First-principles data

When rhombohedral CrGa (space group R-3m, No. 166) is calculated with DFT-r2SCAN, the cell volume (hexagonal axes, 78 atoms) is 1165 Å³. When La2Zn5Sn3 (space group P-4m2) is calculated with DFT (LDA), the unit cell volume (10 atoms) is 214.1 Å³. We ran DFT-PBEsol on monoclinic Ta3NbC2 (space group P2_1/m, No. 11) and found that its conventional cell volume (12 atoms) is 164.0 Å³. When BaSn2O2(OH)2 (space group P21/m) is calculated with r²SCAN+rVV10, the volume of the unit cell is 293.4 Å³ and the number of atoms in the cell is 18.